Calculated properties

With rev-vdW-DF2, we obtain for K2CdI2F2 [I4/mmm] a total magnetic moment of 0.00 μB per formula unit. Calculations on trigonal CdMn$_{2}$SnO$_{6}$ [P$\bar{3}$m1] with DFT (LDA) (remark: another spin order may be lower) yield a net moment of 7.69 μB/formula unit.